Simulation summary

## hexagonal CaFeOS (P63mc)
r²SCAN results
EFG Vzz (O): 1.89 ×10²¹ V/m²
quadrupole asymmetry parameter for oxygen: 0.13
absolute value of the nuclear quadrupole coupling constant of oxygen: 1.17 MHz
highest zero-field quadrupole resonance frequency of the O nuclei: 0.350 MHz
EFG Vzz (S): -1.42 ×10²¹ V/m²
quadrupole asymmetry parameter for sulfur: 0.22

## monoclinic Mg5Zn12Al2 (C2/m)
r²SCAN results
density of states at the Fermi level: 0.29 per eV per atom

## orthorhombic bismuth indate (Pnma), Tl at the In position, 25% Tl doping
HISS results
theoretical max. energy gap near EF: 3.663 eV
theoretical energy gap between occupied and unoccupied states: 3.663 eV

## Ba3Sr2InAl5 (P-6m2)
r²SCAN results
magnetic moment at the In site: 0.18 Bohr magnetons

## orthorhombic manganese selenate (Pmn21)
r2SCAN+U shifted to the HSE06 gap results
n(0): 1.82
ion-clamped dielectric constant: 3.31
refractive index at 589 nm: 1.85
birefringence in the long-wavelength limit: 0.059
optical anisotropy Δn (589 nm): 0.062
νd: 40

## SrB2S4 (P21/c), at 300 K
r²SCAN results
lattice contribution to the thermal conductivity parallel to a: 1.8 W m-1 K-1
lattice thermal conductivity along [010]: 2.1 W m-1 K-1
lattice thermal conductivity along the c axis: 2.9 W m-1 K-1

## rhombohedral ScAlSe3 (R3m)
HSE results
theoretical VBM–CBM gap: 2.10 eV

## monoclinic VMoO2 (Pc)
r2SCAN+U results
minimum vanadium–oxygen bond distance d_min: 2.00 Å
minimum molybdenum–oxygen bond distance d_min: 2.12 Å

## chalcostibite copper antimony disulfide, F at the S position, Wyckoff position 4c at (0.38, 0.25, 0.6), growth conditions giving the defect its lowest formation energy
r2SCAN+rVV10 with HSE06 band edges results
remark: further charges may be stable
energy of formation for net charge +1 with the electron chemical potential at the VBM: 0.38 eV
energy of formation for net charge 0 with the electron chemical potential at the VBM: 1.51 eV
energy of formation for net charge -1 with the electron chemical potential at the VBM: 2.59 eV

## cubic lanthanum trialuminide (Pm-3m), (2 2 1) surface
r²SCAN results
E_vac − EF: 3.52 eV

## orthorhombic Ca3SbP (Pmmn), temperature: 300 K
r2SCAN+rVV10 results
single-grain lattice thermal conductivity κl (a axis, 100 nm grain): 1.3 W m-1 K-1
lattice thermal conductivity along the b axis within a single 100 nm grain: 1.4 W m-1 K-1
intragrain lattice thermal conductivity along c for a grain size of 100 nm: 0.81 W m-1 K-1

## trigonal BaSiTeO6 (P312)
HSE results
theoretical direct band gap: 5.65 eV
bandgap calculated with spin–orbit coupling (SOC): 5.44 eV
density ρ: 5.17 g/cc
formation energy with respect to competing phases: 24 meV/atom